r2SCAN+rVV10 gives FeNbS5 [P2_1/m, monoclinic] (absolute temperature 600 K) a cubic anharmonic force as a percentage of the harmonic force at classical thermal displacements of 23, a percent 4-phonon contribution to τ⁻¹ of heat-carrying phonons of 10 and a Wigner coherence term as a percentage of total κL of 9.